r²SCAN gives SrEuHf2O6 [Cmmm] a D_calc of 8.41 g/cm3, an E_hull (compound itself excluded from the hull) of 22 meV per atom and a crystal binding energy relative to isolated atoms of 6.99 eV/atom.
r²SCAN+rVV10 gives CuS [P-6m2] a D_calc of 4.79 g/cm3, an E_hull (compound itself excluded from the hull) of 11 meV per atom, a crystal binding energy relative to isolated atoms of 3.88 eV/atom and a total DOS at the Fermi energy of 0.27 per eV per atom. Experiment gives CuS (P63/mmc) a cohesive energy of 668 kJ/mol, or 3.46 eV per atom (heats of formation). Experiment gives CuS (covellite, P63/mmc) a density of 4.68 g/cm³ (specific gravity).